First-principles data

[r²SCAN, Reuss's bound at 300 K] PaNiC2 (space group P4/nmm): Reuss bulk modulus at 300 K by r2SCAN = 230.1 GPa
[r²SCAN, Reuss's bound at 300 K] Sm₃Mg₄Ga₄ (space group Immm, No. 71): Reuss bulk modulus at 300 K by r2SCAN = 57.6 GPa
[r²SCAN+rVV10, Reuss's bound at 300 K] Ag₂CdGeTe₄ (space group I-4, No. 82): Reuss bulk modulus at 300 K by r2SCAN = 44.9 GPa
[r²SCAN, Reuss's bound at 300 K] Mg₂Ni₄SnSb (space group P4/mmm, No. 123): Reuss bulk modulus at 300 K by r2SCAN = 119.0 GPa
[r²SCAN, Reuss's bound at 300 K] TiVO3 (space group R3c): Reuss bulk modulus at 300 K by r2SCAN = 204.3 GPa